Computed values

crystal & space group & theory & axial thermal expansivity (1/c)(dc/dT) at 300 K from an ML potential [10⁻⁶/K] \\
\hline
calcite-type AlBO3 & R-3c & a learned potential, quasi-harmonic to first order, on a structure that the potential relaxed and DFT didn't & 8.9 \\